Simulation summary

V_Sr in Sr2Bi2O2S3 [C2/m] was studied in r2SCAN with HSE06 band edges, where its PL band width W(300 K) for electron capture by the +4 state equals 0.40 eV. Within r2SCAN, Sb-121 Moessbauer spectrometry of NaLi2Sb3S6 [C2/m] is found to have an average isomer shift relative to InSb of -8.35 mm/s. NiVO3 [P-1] was studied in r2SCAN+U, where its effective hole mass along a direction tilted 22° from the normal to the b–c plane equals 5.0 m₀ and its effective mass of holes at 31° to the ac-plane normal equals 10 m₀. The (103) surface plane of chalcopyrite magnesium silicon arsenide [I-42d] was studied in r2SCAN+rVV10, where its surface formation energy equals 0.97 J/m2. Cu2TeBr6 [R-3] (uniaxial strain ∥ [1-100]: +2.4%) was studied in HSE06+D3 (remark: doubtful: the cell may not be fully relaxed), where its V/N equals 30.0 Å3/atom. Within PBEsol+DMFT at 600 K with a fixed double counting, paramagnetic, Fe7Al8 [Cmmm] (double counting: fixed, bands: pbesol, kelvin: 600) is found to have an energy gap from paramagnetic DMFT of 0.0 eV, a mass enhancement m*/m from DFT+DMFT of 2.19, an electronic specific heat coefficient γ per formula unit from dynamical mean-field theory of 120.5 mJ/(mol K²), a largest screened local moment along one axis from paramagnetic DMFT of 1.00 μB and a largest unscreened (instantaneous) local moment along one axis within DMFT of 1.92 μB. Within CAM-B3LYP, InGa3P4 [R3m] is found to have a V/N of 21.7 Å3/atom. Within r2SCAN+rVV10 with HSE06 band edges, a vanadium-for-Mg substitution in Mg2CdTe3 [Cc] (4a site (0, 0.08, 0), most favorable growth conditions for the defect) is found to have a formation energy with the Fermi level at midgap of 1.16 eV. Within r2SCAN+U, Na2Mn(SO4)2 [C2/c] is found to have a magnetic moment per atom of 0.00 Bohr magnetons per atom. Within r2SCAN, BaAg2As2 [I4/mmm] (on the lattice of BaAg2Si2) is found to have an average nearest-neighbor distance ⟨dNN⟩ of 2.744 angstrom and a mean distance between the arsenic site and the 5 closest atoms of 2.626 angstrom. Tl2Cu(SO4)2·6H2O [P21/c] was studied in r2SCAN, where its rigidity modulus equals 9.4 GPa, its tensile modulus equals 25.4 GPa, its Poisson's coefficient ν equals 0.35, its crystal density equals 3.79 g cm⁻³, its hydrostatic bulk modulus equals 27.2 GPa and its AU equals 0.86. SrPd9As2 [I41/amd] was studied in r2SCAN, where its Sr-4d N(EF) per eV per Sr atom equals 0.18, its Pd-4d N(EF) per eV per Pd atom equals 0.34, its As-4s N(EF) per eV per As atom equals 0.059 and its As-4p N(EF) per eV per As atom equals 0.51. Within mBEEF, CsErS2 [R-3m] is found to have a magnetic moment per atom of 0.75 Bohr magnetons per atom. The (001) surface of Y3HfRh4 [P4/mmm] (ending in half a plane of Y over Rh) was studied in r2SCAN, where its work function Φ equals 2.20 eV. YSiF7 [P21] was studied in r2SCAN (remark: signs depend on the cell's orientation), where its 12 component of the linear electro-optic tensor r equals -0.79 pm/V, its 32 component of the linear electro-optic tensor r equals -0.51 pm/V, its 52 component of the linear electro-optic tensor r equals -0.44 pm/V, its 61 component of the linear electro-optic tensor r equals -0.43 pm/V, its 43 component of the linear electro-optic tensor r equals -0.32 pm/V and its 63 component of the linear electro-optic tensor r equals -0.19 pm/V. ZrFe4B [P6/mmm] was studied in r2SCAN, where its rigidity modulus equals 87.0 GPa, its tensile modulus equals 223 GPa, its Poisson's coefficient ν equals 0.28, its crystal density equals 7.33 g cm⁻³, its hydrostatic bulk modulus equals 172 GPa and its AU equals 0.02. WAs2 [C2/m] (+3% uniaxial strain along [010]) was studied in HSE06, where its computed bandgap energy equals 0.00 eV. Within r2SCAN, ScWB4 [P6/mmm] is found to have an elastic stiffness constant C11 of 605 GPa, an elastic stiffness constant C12 of 99.4 GPa, an elastic stiffness constant C13 of 133 GPa, an elastic stiffness constant C33 of 439 GPa and an elastic stiffness constant C44 of 225 GPa. NbAuAl2 [P4/mmm] (+2% biaxial strain in the (100) plane, other dimensions held) was studied in PET-OMat-S (machine-learned potential), where its wavenumber of the lowest-lying optical phonon at the Brillouin zone centre (negative if imaginary) equals 83.26 cm⁻¹. Cu2SnS3 [Cc] (at 300 K) was studied in r2SCAN, where its percentage ratio of third-order to harmonic forces under classical thermal sampling equals 24, its percent 4-phonon contribution to τ⁻¹ of heat-carrying phonons equals 17 and its wave-like tunneling share of κL in percent equals 3. RhPd2Al4 [Cmmm] was studied in r2SCAN, where its reflectance (λ = 450 nm) equals 40 %, its reflectance (λ = 550 nm) equals 58 %, its reflectance (λ = 633 nm) equals 62 % and its reflectance (λ = 650 nm) equals 63 %. Within r2SCAN with HSE06 band edges, Pt3Zn in contact with O-terminated diamond (100) (remark: this method failed its lab check) is found to have a Schottky barrier to the conduction band of 2.35 eV and a Schottky barrier to the valence band of 2.94 eV. CaCoRhB2 [I-4m2] was studied in r2SCAN (remark: metallic, and in good metals electrons carry most of the heat), where its Pugh's ratio B/G equals 1.36, its P-wave velocity VP equals 6.03 km s⁻¹, its sound velocity vT (shear mode) equals 3.67 km s⁻¹, its vm equals 4.06 km s⁻¹, its Debye temperature TD equals 507 K and its κ_min equals 1.3 W/(m K). A self-trapped electron polaron in Rb2ZnH4 [Pnma] was studied in r2SCAN (remark: no self-trapped carrier was found), where its E_trap equals 0.00 eV.